Within r²SCAN, NbLiO₂F₂ (P2₁/c, #14) is found to have a valence-band separation Ev1 − Ev2 of 0.00 eV.
a ZnSe (111)A (F4̄3m)/La₂O₃ (0001) (P3̄m1) junction was studied in r2SCAN+rVV10, where its W_sep equals 1.13 J/m^2, its shortest interfacial contact distance equals 2.04 Å and its interface dipole equals 1.14 eV.
SrLa12Sn2TcO24 (R3) was studied in HSE06, where its computed band gap equals 2.75 eV.
RuHf₁₀Sb₅ (I422, #97) was studied in r²SCAN, where its mean atoms-in-molecules (AIM) basin volume for Hf equals 17.1 Å^3, its mean atoms-in-molecules (AIM) basin volume for Ru equals 24.1 Å^3 and its mean atoms-in-molecules (AIM) basin volume for Sb equals 28.3 Å^3.
Within r2SCAN with HSE06 band edges, F vacancy in Hg2(AsO4)F (C2/c) (in equilibrium with the phases into which the crystal would decompose) is found to have a defect formation energy of the +1 charge state for EF at the valence band edge of -1.26 eV and a defect formation energy of the 0 charge state for EF at the valence band edge of 0.92 eV.
Within r²SCAN, Ni₆Y₁₂Sb (Im3̄, #204) is found to have a V/N of 24.3 Å3/atom.
Within r²SCAN, PuSr₂Rb₃O₆ (C2/m, #12) is found to have a V/N of 18.6 Å3/atom.
AlGaZnS₄ (I4̄, #82) was studied in GW (G0W0@r2SCAN), where its computed Eg^dir equals 4.61 eV, its quasiparticle renormalization factor Z at the VBM equals 0.78, its spectral weight of the quasiparticle peak at the CBM equals 0.81, its computed band gap with SOC equals 4.60 eV and its computed minimum direct band gap with spin-orbit coupling equals 4.60 eV.